Compound & Space group & Functional & Result \\
\hline
Ba$_6$PN$_2$F$_3$ & #12 & r²SCAN+rVV10 & mean Bader basin volume (Ba) 27.3 Å³; mean Bader basin volume (P) 37.6 Å³; mean Bader basin volume (N) 20.6 Å³; mean Bader basin volume (F) 17.0 Å³ \\
Mg$_2$Zn$_2$Ga & #71 & r2SCAN meta-GGA & mean Bader basin volume (Mg) 7.5 Å³; mean Bader basin volume (Zn) 24.7 Å³; mean Bader basin volume (Ga) 25.2 Å³ \\
NdP$_3$O$_9$·3H$_2$O & #174 & r2SCAN meta-GGA & mean Bader basin volume (Nd) 15.6 Å³; mean Bader basin volume (H) 2.1 Å³; mean Bader basin volume (P) 2.9 Å³; mean Bader basin volume (O) 16.0 Å³ \\
Sc$_5$AgAl$_4$ & #123 & r2SCAN meta-GGA & mean Bader basin volume (Sc) 12.5 Å³; mean Bader basin volume (Ag) 26.9 Å³; mean Bader basin volume (Al) 26.1 Å³ \\
NbMoO$_4$ & #65 & r²SCAN+U & mean Bader basin volume (Nb) 9.1 Å³; mean Bader basin volume (Mo) 12.2 Å³; mean Bader basin volume (O) 12.6 Å³ \\
Li$_4$Cu$_3$Mn(PO$_4$)$_4$ & #6 & r²SCAN+U & mean Bader basin volume (Li) 3.2 Å³; mean Bader basin volume (Cu) 9.5 Å³; mean Bader basin volume (Mn) 10.0 Å³; mean Bader basin volume (P) 2.8 Å³; mean Bader basin volume (O) 13.9 Å³ \\
ordered LaIr$_2$Sb$_{1.5}$As$_{0.5}$ & #115 & r2SCAN meta-GGA & mean Bader basin volume (La) 21.5 Å³; mean Bader basin volume (Ir) 22.8 Å³; mean Bader basin volume (Sb) 19.8 Å³; mean Bader basin volume (As) 17.4 Å³ \\
Ta$_4$Nb$_4$Mo$_3$ & #12 & r2SCAN meta-GGA & mean Bader basin volume (Ta) 17.5 Å³; mean Bader basin volume (Nb) 16.1 Å³; mean Bader basin volume (Mo) 18.5 Å³ \\
ordered In$_{1.5}$Al$_{0.5}$F$_3$ & #69 & r2SCAN meta-GGA & mean Bader basin volume (In) 27.2 Å³; mean Bader basin volume (Al) 3.0 Å³; mean Bader basin volume (F) 14.4 Å³ \\
YAu$_2$Zn$_3$ & #191 & r2SCAN meta-GGA & mean Bader basin volume (Y) 16.3 Å³; mean Bader basin volume (Au) 22.2 Å³; mean Bader basin volume (Zn) 15.6 Å³ \\
AuScOSe & #17 & r2SCAN meta-GGA & mean Bader basin volume (Au) 30.2 Å³; mean Bader basin volume (Sc) 9.6 Å³; mean Bader basin volume (O) 13.2 Å³; mean Bader basin volume (Se) 26.3 Å³ \\
C$_9$H$_6$BrNO & #14 & r²SCAN+rVV10 & mean Bader basin volume (C) 10.3 Å³; mean Bader basin volume (H) 6.1 Å³; mean Bader basin volume (O) 13.1 Å³; mean Bader basin volume (N) 15.2 Å³; mean Bader basin volume (Br) 36.9 Å³ \\
La4GaPS2 & #10 & r²SCAN+rVV10 & mean Bader basin volume (La) 23.4 Å³; mean Bader basin volume (Ga) 34.1 Å³; mean Bader basin volume (P) 32.3 Å³; mean Bader basin volume (S) 29.5 Å³ \\
CrNbSe$_4$S & #11 & r²SCAN+rVV10 & mean Bader basin volume (Cr) 10.2 Å³; mean Bader basin volume (Nb) 12.4 Å³; mean Bader basin volume (Se) 26.0 Å³; mean Bader basin volume (S) 20.2 Å³ \\
TlPuGeS3 & P21/m & r²SCAN+rVV10 & mean Bader basin volume (Tl) 30.6 Å³; mean Bader basin volume (Pu) 20.3 Å³; mean Bader basin volume (Ge) 17.9 Å³; mean Bader basin volume (S) 29.3 Å³ \\
Hf$_2$SnF$_{11}$ & #72 & r2SCAN meta-GGA & mean Bader basin volume (Hf) 9.6 Å³; mean Bader basin volume (Sn) 12.7 Å³; mean Bader basin volume (F) 14.2 Å³ \\
MgZr$_5$Ru$_6$ & #71 & r2SCAN meta-GGA & mean Bader basin volume (Mg) 5.3 Å³; mean Bader basin volume (Zr) 12.9 Å³; mean Bader basin volume (Ru) 22.1 Å³ \\
SrLa$_2$Se$_3$ & #164 & r²SCAN+rVV10 & mean Bader basin volume (Sr) 19.2 Å³; mean Bader basin volume (La) 23.7 Å³; mean Bader basin volume (Se) 35.4 Å³ \\
KLiFeCl4 & P21 & r²SCAN+U+rVV10 & mean Bader basin volume (K) 22.0 Å³; mean Bader basin volume (Li) 3.5 Å³; mean Bader basin volume (Fe) 11.0 Å³; mean Bader basin volume (Cl) 30.1 Å³ \\
La$_2$IrIn & #63 & r2SCAN meta-GGA & mean Bader basin volume (La) 24.7 Å³; mean Bader basin volume (Ir) 31.8 Å³; mean Bader basin volume (In) 35.0 Å³ \\
Mg8PdZn2 & C2/m & r2SCAN meta-GGA & mean Bader basin volume (Mg) 8.3 Å³; mean Bader basin volume (Pd) 54.2 Å³; mean Bader basin volume (Zn) 46.4 Å³ \\
Ru$_2$MoSi & #123 & r2SCAN meta-GGA & mean Bader basin volume (Ru) 15.4 Å³; mean Bader basin volume (Mo) 13.8 Å³; mean Bader basin volume (Si) 9.1 Å³ \\
Ca3Ni2Ge8 & Cmmm & r2SCAN meta-GGA & mean Bader basin volume (Ca) 14.3 Å³; mean Bader basin volume (Ni) 15.7 Å³; mean Bader basin volume (Ge) 22.2 Å³ \\
CaMg$_3$Pd$_2$ & #191 & r2SCAN meta-GGA & mean Bader basin volume (Ca) 16.4 Å³; mean Bader basin volume (Mg) 9.2 Å³; mean Bader basin volume (Pd) 40.6 Å³ \\